1. Ba4 Br1 I1 N2 (R-3m): HSE formation energy per atom -1.22 eV/atom
2. Ta2RhCo (P4/mmm): DFT-LDA formation energy per atom -0.32 eV/atom
3. Ag1 Cd1 O4 P1 (I-4): MACE-MPA-0 (machine-learned potential) formation energy per atom -1.68 eV/atom
4. Co10 O27 Sr12 (P1): r2SCAN+U formation energy per atom -2.15 eV/atom